First-principles data

formula & symmetry & system & theory & result \\
\hline
ScLu2TaO7 & Cmcm & - & SevenNet-l3i5 (machine-learned potential) & average volume per atom 12.5 Å^3/atom \\
post-perovskite sodium magnesium trifluoride & - & - & r2SCAN+rVV10 & net magnetization 0.00 μB/atom \\
half-Heusler HfIrAs & F-43m & - & r²SCAN & Hf 5d orbital occupancy per atom 2.9; mean energy of the filled hafnium 5d states measured from the Fermi level -2.69 eV; Ir 5d orbital occupancy per atom 8.0; mean energy of the filled iridium 5d states measured from the Fermi level -3.04 eV; As 4s orbital occupancy per atom 1.6; mean energy of the filled arsenic 4s states measured from the Fermi level -11.83 eV \\
Y2FeCrO6 & P21/c & at 300 kelvin & r2SCAN+U & κ_L along a in a single 100 nm grain 4.2 W/m-K; κ_L along b in a single 100 nm grain 4.1 W/m-K; intragranular κ_lat along the c axis (grain size 100 nm) 4.4 W/m-K \\